Compound	Symmetry	Functional	Remark	Result
Sr3ZnIn3	C2/m	r²SCAN	-	shear elastic modulus 16.4 GPa; elastic modulus 42.2 GPa; ν 0.29; theoretical density 4.98 g/cm^3; modulus of hydrostatic compression 33.3 GPa; universal anisotropy index A^U 1.0
Zn2In2S5	P63mc	r²SCAN+rVV10	without LO-TO splitting	highest Γ-point phonon frequency 410 cm-1